Ca₂Ag₂GaSn₃ (Cm, monoclinic), at 0.5 gigapascals
functional: SG4
density of states within about 0.2 eV of the Fermi energy: 0.396 states/eV per atom

YbIn2P2 (R-3m)
functional: HSE06
calculated bandgap: 0.6 eV

Fe4P6ON12 (I-43m)
functional: r2SCAN
absolute value of eQV_zz/h at the oxygen nucleus: 0.066 MHz
frequency of the uppermost O NQR line: 0.019 MHz
electric field gradient Vzz at N: -5.26 ×10²¹ V/m²
electric field gradient asymmetry η at the nitrogen nucleus: 0.91
absolute value of eQV_zz/h at the nitrogen nucleus: 2.60 MHz
frequency of the uppermost N NQR line: 2.54 MHz

Ni8Rh2Sn (C2/m)
functional: r2SCAN
rhodium site moment: 0.72 μB

PdCo₃SiGe₃ (Cm, monoclinic)
functional: r2SCAN+rVV10
density of states within about 0.2 eV of the Fermi energy: 0.515 states/eV per atom

RuRh3 (Pm-3m)
functional: RPA@r2SCAN
ΔH_mix from the Fm3̄m end members Rh and Ru: 22.35 meV per atom

Nb₂Pd (Fmmm, orthorhombic)
functional: HSE12s
calculated bandgap: 0.0 eV

wittichenite BiCu₃S₃, (010) facet, CuS termination above Cu
functional: r2SCAN
calculated Eg,surf: 0.89 eV

Ca(NH₃)₂Br₂ (C2/m, monoclinic)
functional: r2SCAN+rVV10
ΔHf: -0.9 eV/atom

La4RuAg (F-43m)
functional: r2SCAN
modulus of rigidity (G): 9.2 GPa
Young's modulus of elasticity: 25.9 GPa
ν: 0.41
theoretical density: 7.28 g/cc
incompressibility K: 48.9 GPa
AU: 0.01

RhAsS (Pca2₁, orthorhombic)
functional: r2SCAN
remark: signs depend on the cell's orientation
ionic contribution to the electro-optic coefficient r33: 0.30 pm/V
ionic contribution to the electro-optic coefficient r42: 0.03 pm/V
ionic contribution to the electro-optic coefficient r23: 0.01 pm/V
ionic contribution to the electro-optic coefficient r13: 0.02 pm/V
ionic contribution to the electro-optic coefficient r51: 0.04 pm/V

film of rhombohedral PdCoO₂(0001) on monoclinic TaSb₂(101̄), fit 4
functional: r2SCAN+rVV10
work per unit area to separate the interface into two free surfaces: 3.05 J/m²
minimum distance across the interface d_min: 2.42 Å
interfacial contact potential: -0.163 eV

silver(I) tellurite (Ag₂TeO₃) (P2₁/c, monoclinic)
functional: r2SCAN
calculated bandgap: 2.0 eV

TmNiIn (P6̄2m, hexagonal)
functional: r2SCAN
bare intraband plasma frequency ħω_p: 3.95 eV
minimum unscreened plasma energy over polarizations: 3.16 eV
lowest plasmon energy ħω_pl: 14.08 eV
absorptance averaged over the solar spectrum in the opaque limit: 43 %
visible light transmittance of a 10 nm film: 24 %
energy width ΔE of the hyperbolic window: 0.00 eV

BiFeO₄ (I4₁/a, tetragonal)
functional: r2SCAN+U
E(VB) − E(VB−1) in the spin channel of the valence-band maximum: 0.16 eV

Cd₂MgS₂Te (Imm2, orthorhombic)
functional: LDA
min. optical phonon freq. at Γ (imag. as negative): 45.76 1/cm

AgZnIn2 (R-3m)
functional: r2SCAN
bare intraband plasma frequency ħω_p: 8.09 eV
minimum unscreened plasma energy over polarizations: 6.56 eV
lowest plasmon energy ħω_pl: 10.57 eV
plasmonic quality factor −ε1/ε2 at 633 nm: 1.2
absorptance averaged over the solar spectrum in the opaque limit: 17 %
visible light transmittance of a 10 nm film: 16 %

PdTeI (P42/mmc), Br substituting for Te, 1 in 8
functional: HSE06
remark: doubtful: the cells may differ in a second way, such as a distortion that only some of them made, so their differences needn't come from the stated change
density of states within about 0.4 eV of the Fermi energy: 0.301 states/eV per atom

HfV₂Pd₉ (P4/mmm, tetragonal)
functional: r2SCAN
electric field gradient Vzz at Hf: -1.63 ×10²¹ V/m²
electric field gradient asymmetry η at the hafnium nucleus: 0.00
absolute value of eQV_zz/h at the hafnium nucleus: 132 MHz
frequency of the uppermost Hf NQR line: 28.4 MHz

LaYZn₂Ga₂ (P3m1, trigonal)
functional: r2SCAN
average volume per atom: 22 Å^3/atom

amorphous Se-Sb-Ag-As (20 at.% Sb, 15 at.% Ag and 15 at.% As, balance Se)
functional: r2SCAN+rVV10
remark: a learned potential made the glass; its conductivities tend to be high
Cahill minimum lattice thermal conductivity at 300 K: 0.31 W/mK
Cahill-Pohl minimum thermal conductivity at high temperature: 0.31 W/mK
longitudinal sound speed cL: 2.53 km/s
shear-wave velocity VS: 1.29 km/s

Cd₂Hg₂ZnSe₅ (Cm, monoclinic), (001) in-plane biaxial strain of -1.5%
functional: LC-ωPBE
calculated direct band gap: 5.347 eV
strain-induced change in total energy: 2.872 meV per atom
average in-plane stress (tensile positive): -1.146 GPa

Cd₇Se₃Te₄ (R3m, rhombohedral)
functional: Stillinger-Weber (force field)
modulus of rigidity (Hill average): 23.58 GPa
Hill Young's modulus EH: 60.58 GPa
C11: 80.34 GPa
C12: 31.34 GPa
C13: 28.51 GPa
C33: 84.12 GPa

Hg₅S₃SeTe (R3m, rhombohedral)
functional: MACE-MPA-0 (machine-learned potential)
modulus of rigidity (Hill average): 13.80 GPa
Hill Young's modulus EH: 37.26 GPa
C11: 64.31 GPa
C12: 31.41 GPa
C13: 26.98 GPa
C33: 73.75 GPa

KMnPaO₅ (C2/c, monoclinic)
functional: r2SCAN+U shifted to the HSE06 gap
calculated excess of the optical onset over the energy gap: 0.10 eV
direct absorption onset at α = 10 μm⁻¹: 3.19 eV
direct contribution to the absorption coefficient at 589 nm: 0.00 per μm
ideal solar cell efficiency for a 0.5 μm thick absorber with direct absorption only: 17.2 %

TiV3 (P4/nmm), no spin
functional: r2SCAN
theoretical density: 5.85 g/cc
cohesive energy per atom: 4.63 eV/atom
N(EF): 1.618 per eV per atom

Rb₂SnI₅ (Cm, monoclinic)
functional: r2SCAN+rVV10
plasma energy: 1.77 eV
square root of the mean-square Fermi velocity: 5.28 ×10⁵ m/s
ρ0λ product: 84.8 ×10⁻¹⁶ Ω m²
lowest plasma frequency ωp: 0.35 eV
largest principal plasma frequency: 2.99 eV
ρλ along the most favorable axis: 29.8 ×10⁻¹⁶ Ω m²

barium vanadium trisulfide (BaVS₃) (Pnma, orthorhombic)
functional: r2SCAN
vanadium site moment: 0.91 μB

luzonite-type InGa3P4 (P-43m)
functional: a fit to the RPA's screening (on r2SCAN's bands)
screening parameter: 1.22 Å⁻¹

Ca₄N₂S (Cmcm, orthorhombic)
functional: r2SCAN + SOC
intrinsic σ/τ at 900 K: 0.0013 ×10¹⁸ per Ω m s

film of hexagonal MoN(101̄1) on body-centered cubic W(110)
functional: r2SCAN+rVV10
work per unit area to separate the interface into two free surfaces: 5.19 J/m²
minimum distance across the interface d_min: 2.01 Å
interfacial contact potential: -1.04 eV

film of MgCu2-type YNi₂(111) on rhombohedral Ti₂O₃(0001)
functional: r2SCAN+rVV10
work per unit area to separate the interface into two free surfaces: 3.46 J/m²
minimum distance across the interface d_min: 2.27 Å
interfacial contact potential: -0.17 eV